First-principles data

## Ba4B2ON4 (Cmce), point defect C_{O}
r2SCAN with HSE06 band edges results
N_unpaired (q = +4): 0.00
N_unpaired (q = +3): 1
N_unpaired (q = +2): 0.00
N_unpaired (q = +1): 3
N_unpaired (q = 0): 2
N_unpaired (q = -1): 1

## NaVO(PO4) (P21/c)
r2SCAN+U results
TN: 8.2 K
mean-field transition temperature TMF: 15 K
ΘCW: 0.55 K
magnon energy bandwidth: 12 meV
maximum magnon velocity v_max: 2.4 km s⁻¹
min. magnon speed: 0.88 km s⁻¹

## Sc3Hf2Al3 (Immm)
r2SCAN meta-GGA results
shear modulus: 42.5 GPa
Young modulus: 110 GPa
Poisson coefficient: 0.29
density: 5.88 g/cm³
bulk modulus B: 89.0 GPa
A^U: 6.2

## RbK2Ag3P2 (R-3m)
r2SCAN+rVV10 results
electron effective mass: 0.31 m0

## gallium nitride, Sn_{Ga}–Sn_{Ga}
HSE06 hybrid DFT results
remark: shallow levels aren't counted
most positive stable charge state: 2 e
q_min (most negative stable charge): 1 e

## ThCoGa (P-62m)
r2SCAN meta-GGA results
plasma frequency along the a axis: 2.8 eV
c-axis plasma frequency: 3.8 eV

## Hg3MoO6 (R-3)
r2SCAN meta-GGA results
density: 9.25 g/cm³
energy above the convex hull of competing phases: 180 meV atom⁻¹
cohesive energy: 3.33 eV per atom

## Sr3Al2Ge4 (C2/m), holes
HSE06 with spin–orbit coupling results
maximum power factor divided by relaxation time at 900 K with a Seebeck coefficient magnitude of at least 100 μV/K: 28 ×10¹⁰ W/(m K² s)

## potassium hexachloromanganate(IV) (Fm-3m)
HSE06 hybrid DFT results
calculated minimum direct band gap: 2.21 eV
density: 2.41 g/cm³
measured: density 2.56 g/cm³ (K2PtCl6 type, powder, X-ray density)

## Ti8Se3 (C2/m)
r2SCAN meta-GGA results
Bader volume averaged over Ti sites: 14.4 Å^3
Bader volume averaged over Se sites: 22.5 Å^3

## phase II cesium nitrate
BLYP results
E_f: -0.93 eV per atom
measured: formation enthalpy -506 kJ/mol, or -1.049 eV/atom (298 K)

## Ti4CBi2 (I4/mmm)
r2SCAN meta-GGA results
density of states at the Fermi level with spin-orbit coupling: 0.47 per eV per atom

## SrY2Zn6 (P6/mmm)
r2SCAN meta-GGA results
Sr 4d contribution to N(EF) in states per eV per Sr atom: 1.03
Y 4d contribution to N(EF) in states per eV per Y atom: 1.59
Zn 3d contribution to N(EF) in states per eV per Zn atom: 0.011

## SnSb2Te4(0001) covered by HfS2(0001)
r2SCAN+rVV10 results
interface separation energy: 0.23 J/m^2
shortest interfacial contact distance: 3.57 Å
interfacial dipole energy: 0.26 eV

## BaPdO3 (P63mc), uniaxially strained by -1.2% along [11-20]
r2SCAN meta-GGA results
strain energy Es: 0.757 meV atom⁻¹
σ_uniaxial (tensile > 0): -1.357 GPa

## SiS2(100) covered by Sb2Te(0001)
r2SCAN+rVV10 results
remark: this method failed a lab check: work of separation
interface separation energy: 0.14 J/m^2